In3Ga2P2Sb3 (R3m); PET-OMAD-S (machine-learned potential); cell volume (hexagonal axes): 853.1 Å³; number of formula units Z: 3; volume per atom: 28.44 Å³
intermetallic MnFe2PtNi2 (C2/m); DFT-PBEsol; volume of the conventional unit cell: 143.4 Å³; number of atoms in the cell: 12
yttrium hafnium nitride (Y2HfN3) (P-3m1); DFT-PBEsol; conventional cell volume: 78.82 Å³; number of atoms in the cell: 6
Hg2Mg2STe2Se (Amm2); PET-OMat-S (machine-learned potential); cell volume V: 496.2 Å³; number of formula units Z: 2